Within DFT-r2SCAN, La2MgNi2 [P4/mbm] is found to have a resistivity ρa at T = 300 K of 75 μΩ cm and a ρ (I ∥ c) at 300 K of 58 μΩ cm.
Within r2SCAN with HSE06 band edges, C_O in monoclinic CaH₂P₂O₇ [C2/c, no. 15] (4e site, x = 0, y = 0.53, z = 0.25, in the growth limit that most favours the defect) (remark: further charges may be stable) is found to have a defect formation energy at mid-gap of 5.28 eV.
Within r2SCAN+D3(BJ), the (101̄1) rhombohedral Rh₂AgSn₄ surface [R3̄m, no. 166] (thickness t = 3.6 Å) is found to have a DOS within ~0.2 eV of EF of 0.690 states/eV per atom.
Within r2SCAN+U, monoclinic CaBiFeO₅ [P2₁/c, no. 14] is found to have a Bader volume averaged over Ca sites of 12.8 Å^3, a Bader volume averaged over Bi sites of 13.7 Å^3, a Bader volume averaged over Fe sites of 9.4 Å^3 and a Bader volume averaged over O sites of 17.2 Å^3.
trigonal BaCaCu₂P₂ [P3̄m1, no. 164] was studied in DFT-HSE06, where its E_form equals -0.92 eV atom⁻¹.
orthorhombic Ag₃Sn [Cmcm, no. 63] was studied in DFT-r2SCAN, where its elastic modulus c44 equals 29.1 GPa, its elastic modulus c55 equals 31.0 GPa and its elastic modulus c66 equals 22.9 GPa.
Within DFT-r2SCAN, tetragonal Cu₂HgMnS₄ [I4̄2m, no. 121] is found to have a N(EF) with SOC of 0.36 per eV per atom.
Within DFT-HSE06, Ac2NbVO6 [R-3] is found to have a maximum absolute site-projected moment within V spheres of 2.12 Bohr magnetons and a maximum absolute site-projected moment within Nb spheres of 0.39 Bohr magnetons.
Within DFT (LDA), trigonal CsGeSbI₆ [P312, no. 149] (remark: doubtful: it relaxed to a cell whose proportions differ from the given one's by over 8%) is found to have a second-order elastic constant C13 of 9.94 GPa, a second-order elastic constant C33 of 11.69 GPa, a second-order elastic constant C44 of 5.44 GPa, a Voigt-Reuss-Hill Poisson ratio ν_VRH of 0.368, a longitudinal sound velocity vl (polycrystalline) of 2.026 km s⁻¹ and a S-wave velocity of the polycrystalline material of 0.926 km s⁻¹.
Within DFT-r2SCAN, hexagonal In₃WN₅ [P6₃/mmc, no. 194] is found to have an atomic volume of 15.4 Å³ per atom.
Within DFT-r2SCAN, orthorhombic LaNiGe₂ [Cmcm, no. 63] is found to have a ρ(300 K) for 8 nm × 8 nm wire (r2SCAN, SOC-corrected where applicable) of 34.9 μΩ cm, an electron transport relaxation time τtr at 300 K (Drude model, r2SCAN, incl. any SOC correction) of 10.5 fs, an electrical resistivity due to phonon scattering at 77 K in the Ziman approximation, using r2SCAN with any correction for spin-orbit interaction of 4.28 μΩ cm, a plasma energy ħω_p calculated with r2SCAN, including any SOC shift of 4.28 eV, a phonon-limited TCR at 300 K (r2SCAN, including any SOC correction) of 0.356 % per K and a resistivity along the most resistive direction divided by that along the least resistive (r²SCAN, any spin-orbit correction included) of 2.08.
N-type carriers in orthorhombic VO(AsO₄) [Pnma, no. 62] was studied in r2SCAN with spin–orbit coupling (remark: The electrons are so heavy that they may hop rather than move in bands, which the calculation assumes), where its maximum power factor divided by relaxation time at 300 K equals 9.2 ×10¹⁰ W/(m K² s), its maximum power factor divided by relaxation time at 600 K equals 12 ×10¹⁰ W/(m K² s) and its maximum power factor divided by relaxation time at 900 K equals 12 ×10¹⁰ W/(m K² s).
RhGeO2 [R-3m] was studied in DFT-r2SCAN, where its magnetization M equals 0.00 μB/atom.
trigonal MnFe₂O₄ [P3m1, no. 156] was studied in r2SCAN+U, where its max. atomic moment equals 4.09 Bohr magnetons, its magnetization equals 0.00 T and its energy change from FM to the most stable non-FM ordering equals -229 meV per magnetic atom. As measured, MnFe2O4 (spinel, Fd-3m) has an ordered moment of 4.6 μB (powder, for Mn, 4.2 K, mean over tetrahedral A site, about 81% Mn, rest Fe, neutron diffraction) and a saturation magnetisation of 0.503 T (298 K).
orthorhombic WIr₅ [Cmmm, no. 65] was studied in DFT-PBEsol (remark: without LO-TO splitting), where its highest-frequency Γ mode without LO–TO splitting equals 213 cm-1.
Within r2SCAN+rVV10, orthorhombic SnCl₄·2H₂O [Pbcn, no. 60] is found to have a 1s orbital population per H atom (occupied states) of 0.4, a VBM-referenced center of mass of the occupied H 1s partial DOS of -7.52 eV, a 3p orbital population per Cl atom (occupied states) of 5.4 and a VBM-referenced center of mass of the occupied Cl 3p partial DOS of -1.38 eV.
Within DFT-r2SCAN, hexagonal DyCo₆Ge₆ [P6/mmm, no. 191] is found to have a ρ × λ (worst axis) of 55.6 ×10⁻¹⁶ Ω m².
monoclinic Cs₂IrTe₃O₁₂ [C2/m, no. 12] was studied in r2SCAN shifted to the HSE06 gap, where its index of refraction along b at a wavelength of 589 nm equals 1.97, its n (λ = 589 nm, E at 22° to a) equals 2.05 and its principal refractive index at 589 nm (axis inclined 13° to c) equals 2.24.
Within DFT-HSE06, monoclinic AgMnTe₄ [C2/m, no. 12] is found to have a computed band-gap energy of 0.00 eV.
the (101̄4) rhombohedral CaGa₂As₂O₇ surface [R32, no. 155] (O termination above Ga, O and O, from the bulk band edges) was studied in DFT-r2SCAN, where its VBM depth below vacuum equals 6.29 eV.
rhombohedral Zr₂PtNiGe₂ [R3m, no. 160] was studied in CAM-B3LYP, where its bulk modulus B equals 159 GPa.
Within r2SCAN with HSE06 band edges, Ag vacancy in α-AgSbS2 [C2/c] (site 4e at 0 0.49 0.25, in the growth that favours it most) is found to have a formation energy (charge +1, Fermi level at VBM) of 0.85 eV and a formation energy (charge -1, Fermi level at VBM) of 1.22 eV.
Within DFT-r2SCAN, V2CAs [P63/mmc] is found to have an ωp of 4.03 eV, an rms Fermi velocity ⟨v_F²⟩^(1/2) of 3.49 ×10⁵ m/s, a ρ0λ product of 11.7 ×10⁻¹⁶ Ω m², a smallest intraband plasma frequency of 3.72 eV, a maximum plasma energy ħω_p of 4.58 eV and a ρλ product along the best axis of 9.35 ×10⁻¹⁶ Ω m².
α-MnO(OH) was studied in r2SCAN+U, where its computed lowest direct bandgap equals 1.81 eV.